First-principles data

## monoclinic MgZn2HgSTe3 (Pm, No. 6)
GGA-PBEsol results
average distance d_avg from Zn to the 4 nearest atoms: 2.596 Å
average distance d_avg from Hg to the 4 nearest atoms: 2.710 Å